DFT results

W2AlC (tungsten aluminum carbide) (P6_3/mmc)
functional: r2SCAN
room-temperature resistivity: 34.3 μΩ cm

LaNi4Si (Cmmm)
functional: r2SCAN
room-temperature resistivity: 26.0 μΩ cm

GeSbTe3 (R3m)
functional: PBEsol+SOC
room-temperature resistivity: 33.0 μΩ cm

MoAg (Amm2)
functional: PBEsol
room-temperature resistivity: 60.8 μΩ cm

Sr-Mg-Ir-Ga compound SrMgIrGa (R3m)
functional: PBEsol
room-temperature resistivity: 32.0 μΩ cm

Mg-Rh compound Mg2Rh (I4/mcm)
functional: r2SCAN
room-temperature resistivity: 6.5 μΩ cm

Hf-Pt-Cu compound HfPt2Cu (P4/mmm)
functional: PBEsol
room-temperature resistivity: 25.2 μΩ cm